DFT results

r2SCAN meta-GGA gives SrMo2O4(AsO4)2 (space group P2_1/c) a Sr-projected mean phonon frequency of 96 cm-1, a Mo-projected mean phonon frequency of 273 cm-1, an As-projected mean phonon frequency of 330 cm-1 and an O-projected mean phonon frequency of 465 cm-1.
r2SCAN meta-GGA gives Ca2PF (space group Pmmn) a Ca-projected mean phonon frequency of 189 cm-1, a P-projected mean phonon frequency of 221 cm-1 and a F-projected mean phonon frequency of 241 cm-1.
r²SCAN+rVV10 gives CdIn4Sb4Se (space group R3m) a first moment of the normalized phonon density of states of 118 cm-1, a θ_D (from mean phonon frequency) of 226 K, an energy of zero-point lattice vibrations of 21.9 meV per atom and an isochoric specific heat capacity (298 K) of 0.212 J/(g K).
r2SCAN meta-GGA gives MgCd7O8 (space group P3m1) a Mg-projected mean phonon frequency of 334 cm-1, a Cd-projected mean phonon frequency of 120 cm-1 and an O-projected mean phonon frequency of 398 cm-1.
r2SCAN meta-GGA gives ordered Hf0.5Zr0.5N (space group P6_3/mmc) a first moment of the normalized phonon density of states of 353 cm-1, a θ_D (from mean phonon frequency) of 676 K, a widest phononic band gap of 183 cm-1, an energy of zero-point lattice vibrations of 65.6 meV per atom and an isochoric specific heat capacity (298 K) of 0.257 J/(g K).
r²SCAN+U predicts that NiRhF6 (space group R-3) has a Ni-projected mean phonon frequency of 228 cm-1, a Rh-projected mean phonon frequency of 282 cm-1 and a F-projected mean phonon frequency of 326 cm-1.
r2SCAN meta-GGA gives Ca3Si2As4 (space group C2/c) a Ca-projected mean phonon frequency of 161 cm-1, a Si-projected mean phonon frequency of 330 cm-1 and an As-projected mean phonon frequency of 151 cm-1.
r2SCAN meta-GGA gives neodymium hydroxychloride (space group P2_1/m) a Nd-projected mean phonon frequency of 135 cm-1, an O-projected mean phonon frequency of 404 cm-1, a H-projected mean phonon frequency of 1626 cm-1 and a Cl-projected mean phonon frequency of 156 cm-1.
r2SCAN meta-GGA predicts that SrBi6O4(PO4)4 (space group P-1) has a Sr-projected mean phonon frequency of 135 cm-1, a Bi-projected mean phonon frequency of 101 cm-1, a P-projected mean phonon frequency of 628 cm-1 and an O-projected mean phonon frequency of 459 cm-1.
r2SCAN meta-GGA gives CdZn3O4 (space group Pmn21) a Cd-projected mean phonon frequency of 123 cm-1, a Zn-projected mean phonon frequency of 183 cm-1 and an O-projected mean phonon frequency of 434 cm-1.
r2SCAN meta-GGA predicts that purple plague (AuAl2) (space group Fm-3m) has an Au-projected mean phonon frequency of 103 cm-1 and an Al-projected mean phonon frequency of 254 cm-1.
r2SCAN meta-GGA gives Ba10(PO4)6S (space group P-3) a Ba-projected mean phonon frequency of 100 cm-1, a P-projected mean phonon frequency of 629 cm-1, an O-projected mean phonon frequency of 463 cm-1 and a S-projected mean phonon frequency of 193 cm-1.